r2SCAN+rVV10 run on Ag5SiTe6 (C2/m) finished: occupation n_4d per Ag atom = 9.8, DOS-weighted average of E − EF over occupied Ag 4d states = -4.56 eV, occupation n_3p per Si atom = 2.5, occupation n_5s per Te atom = 1.8, DOS-weighted average of E − EF over occupied Te 5s states = -11.43 eV, occupation n_5p per Te atom = 4.5
r2SCAN+U run on Cu2O4Se (P2_13) finished: ⟨V_Bader⟩(Cu) = 10.9 Å^3, ⟨V_Bader⟩(Se) = 15.2 Å^3, ⟨V_Bader⟩(O) = 13.0 Å^3
DFT-r2SCAN run on K2NiF4-type RuSr2O4, Mg in dilute solid solution (remark: it replaces Ru) finished: solution energy at the solubility limit = 0.13 eV, ΔV = 1.9 Å³ per solute atom
DFT-r2SCAN run on Y2Cs2S3Te (P3m1), -1.5% isotropic strain within the (0001) plane finished: static εr = 11.7
DFT-HSE06 run on NaLa2TaO6 (P21/c) finished: computed electronic band gap = 5.70 eV
DFT-r2SCAN run on AlPd6V (P4/mmm) finished: E_f = -0.47 eV atom⁻¹
r2SCAN+rVV10 shifted to the HSE06 gap run on CuK3Te2 (R-3c) finished: RI at 589 nm (polarization ⊥ c) = 1.98, real part of the refractive index for E ∥ c at 589 nm = 2.30
DFT-HSE06 run on Na3Sm2DySe6 (C2/m) (remark: 4f levels left out) finished: computed electronic band gap = 2.56 eV
r2SCAN+rVV10 run on Ga2TeSe2 (Cc) finished: principal EFG component Vzz at the Te site = -52.1 ×10²¹ V/m², EFG asymmetry parameter η at the Te site = 0.41
HISS run on o-SiP2 (Pnma), isolated sheet, 3 monolayers finished: surface IP = 6.33 eV
r2SCAN with HSE06 band edges run on wurtzite-stannite HgCu2GeS4, N replacing S (N_S), Wyck. 2a, frac. coords. 0 0.71 0.65 finished: (0/-) CTL above the VBM = 0.06 eV, (0/-) CTL below the CBM = 1.13 eV
DFT-r2SCAN run on ScSr2TeO6 (R-3) finished: volumetric mass density = 5.44 g/cm^3
r2SCAN shifted to the HSE06 gap run on CuRb3Si4 (Pmmn) finished: long-wavelength refractive index = 2.78, high-frequency dielectric constant = 7.71, index of refraction at 589 nm = 3.36, birefringence Δn at long wavelengths = 0.652, double refraction for 589 nm light = 1.351, direct absorption onset at α = 1 μm⁻¹ = 1.76 eV
DFT-r2SCAN run on TiVWCo9 (R3m) finished: E_f = -0.02 eV atom⁻¹
SevenNet-0 (machine-learned potential) run on V2NbCN2 (Amm2) finished: volume per atom = 9.7 Å^3/atom
r2SCAN+D3(BJ)-ATM run on ordered In0.6Al0.4P (R3m) finished: hole conductivity effective mass (directional harmonic mean) = 0.280 mₑ